Computed values

With HSE, we obtain for CaFeC (P4/nmm) a calculated bandgap energy of 0.00 eV.
Calculations on P-4m2 HgCdTe2(112) [zincblende (110)] on R-3m RbSmSe2(10-14) with r²SCAN+rVV10 yield an ideal work of separation of 0.39 J/m2, a shortest nearest-neighbor distance across the interface of 2.69 Å and an interface dipole of 0.84 eV.
Calculations on Li6PO5F (F-43m, cubic) with r²SCAN+D4 yield a lowest zone-center optical phonon frequency (negative if imaginary) of -202.7 1/cm, an average high-frequency dielectric constant of 2.333, a directionally averaged long-wavelength refractive index of 1.527 and an optical anisotropy Δn (ne − no) of 0.000.
With HISS, we obtain for the (001) surface of ZrPtSi2 (Cmcm) (9.8 Å film) a calculated bandgap energy of 0.00 eV.
With r²SCAN+SOC, we obtain for holes in Li10B14O25Cl2 (F23, cubic) (remark: The holes are so heavy that they may hop rather than move in bands, which the calculation assumes) a maximum S²σ/τ at 300 K of 15 ×10¹⁰ W/(m K² s), a maximum S²σ/τ at 600 K of 13 ×10¹⁰ W/(m K² s) and a maximum S²σ/τ at 900 K of 11 ×10¹⁰ W/(m K² s).
Calculations on YPt8P2 (C2/m) with r²SCAN yield a density of states at the Fermi level with spin-orbit coupling of 0.42 per eV per atom and an E_coh with spin-orbit coupling of 5.40 eV atom⁻¹.
With r²SCAN, we obtain for TiMnFe4 (211) (F-43m, cubic) a γ_surf of 2.41 J/m2.
Calculations on Nb4Fe6AlSi (P-3m1) with r²SCAN yield a net magnetic moment μ of 0.00 μB/atom.
Calculations on SrPdH3 (Pm-3m, cubic) with r²SCAN yield an average volume per atom of 11.2 Å^3/atom.
With r²SCAN+rVV10, we obtain for NiZr6Br15 (Im-3m, cubic) a Ni 3d partial density of states at the Fermi level per eV per Ni atom of 1.42, a Zr 4d partial density of states at the Fermi level per eV per Zr atom of 1.12 and a Br 4p partial density of states at the Fermi level per eV per Br atom of 0.053.
With r²SCAN+SOC, we obtain for Zr6MnSb2 (P-62m, hexagonal) a magnetocrystalline anisotropy constant of 0.24 MJ/m³ and a magnetic anisotropy ΔE of 0.29 meV per magnetic atom.
Calculations on CaBiCuSe3 (P2_1/m, monoclinic) with r²SCAN+rVV10 yield an elastic constant C46 of 0.4 GPa.
Calculations on GeSiON2 (Cm) with r²SCAN yield a mean longitudinal optical phonon energy of 96 meV.
Calculations on Hf2WCr3 (R-3m, rhombohedral) with r²SCAN yield an average volume per atom of 15.7 Å^3/atom.
Calculations on Hf on K's site in K2HfH6 (P-62m) with r²SCAN with HSE06 band edges yield a (0/−) CTL above the VBM of 4.38 eV and a (0/−) CTL below the CBM of 0.50 eV.
Calculations on Zn2In2O5 (01-12) (R3m, rhombohedral) with r²SCAN (remark: may be polar) yield a γ_surf of 1.02 J/m2.
When NbO2F (cubic, Pm-3m) is measured, the density is 4 g/cm³ (298 K). With r²SCAN, we obtain for NbO2F (I-4, tetragonal) a mass density of 4.00 g cm⁻³ and an atomisation energy per atom of 6.31 eV atom⁻¹.
With r²SCAN, we obtain for Ca3IrO6 (R-3, rhombohedral) a frequency of the highest phonon mode of 729 1/cm, an average phonon frequency of 342 1/cm, a first-moment Debye temperature of 656 K, a widest phononic band gap of 86 1/cm, a zero-point energy of 63.6 meV per atom and a heat capacity per unit mass at constant volume and 298 K of 0.479 J/g·K.
Calculations on Cmcm YGe(010) on P63mc ZnS(10-10) [4H polytype] with r²SCAN+rVV10 with HSE06 band edges (remark: this method failed a lab check: a barrier's change between two metals on one substrate) yield a barrier height ΦBn of 1.12 eV and a barrier height ΦBp of 2.32 eV.
Calculations on HgMnI2 (R-3m, rhombohedral) with r²SCAN+U+rVV10 yield a ΔE_hull of 82 meV per atom, a mass density of 6.08 g cm⁻³ and a formation energy with SOC of -0.518 eV atom⁻¹.
With r²SCAN, we obtain for MnIr3 (P6_3/mmc, hexagonal) a mean Bader effective charge QB of Mn of 0.99 e and a mean Bader effective charge QB of Ir of -0.33 e.
With r²SCAN+U, we obtain for the (110) surface of VSiO3 (C2/c) (ending in O over V) a γ_surf of 1.33 J/m2.
With r²SCAN+SOC, we obtain for Cs2SrSnCl6 (Fm-3m) a spin-orbit-induced spin splitting in the valence band of 0.00 meV, a spin-splitting parameter α of the valence band of 0.00 eV Å, a conduction-band spin splitting of 0.00 meV and a k-linear conduction-band spin-splitting coefficient of 0.00 eV Å.
Calculations on CsFeGaF6 (Imma, orthorhombic) with HSE yield a calculated bandgap energy of 3.47 eV.